NdVGe3 [P63/mmc] was studied in r2SCAN (remark: 4f moments left out), where its largest local moment equals 1.53 Bohr magnetons, its net magnetization equals 0.00 T, its magnitude of the spin polarization at the Fermi level equals 0.0 % and its E(lowest non-FM order) − E(FM) equals -136 meV per magnetic atom.